Computed values

At the PBEsol+DMFT level, Sr3RuO6 (C2/m) (-1% strain applied along the [100] axis) shows a Sommerfeld constant of 61.90 mJ/(mol K²).